Simulation summary

Crystal, Space group, Functional, Remark, Formation energy per atom [eV atom⁻¹], measured
LaNiC, "P-1, no. 2", r2SCAN, -, -0.3, -
Ca2InRhO6, "P21/c, no. 14", r2SCAN, -, -2.0, -
CoTi4N3, "P63/mmc, no. 194", r2SCAN, -, -1.5, -
strontium azide (Sr(N3)2), "Fddd, no. 70", HSEsol, -, -0.2, formation enthalpy = 1.7 kcal/mol
ordered Sn0.3125Ge0.625Si0.0625, "P3m1, no. 156", SCAN, doubtful: it includes the strain energy of another functional's geometry, 0.1, -
ordered Sn0.9375Si0.0625H4, "P1, no. 1", rev-vdW-DF2, -, 0.2, -
Rb2KEuI6, C2/m, r2SCAN+rVV10, -, -1.6, -
SrTeF6, "Fm-3m, no. 225", PBEsol, -, -2.8, -
MgPd, "P4/mmm, no. 123", r2SCAN, -, -0.7, -
K4ThO4, "C2/m, no. 12", LDA, doubtful: it includes the strain energy of another functional's geometry, -2.4, -
InGaB3N5, "Cm, no. 8", MACE-MPA-0 (machine-learned potential), -, -0.4, -
Ti10Hg7N6, "P-6m2, no. 187", r2SCAN, -, -1.1, -
spinel CaY2S4, -, r2SCAN+rVV10, -, -2.4, -
Na2DySbTe4, "P2/m, no. 10", r2SCAN+rVV10, -, -1.0, -
K3Dy2ErO6, C2/m, r2SCAN, -, -3.0, -
Sr6PtAg, "Amm2, no. 38", r2SCAN+D3(BJ), -, -0.3, -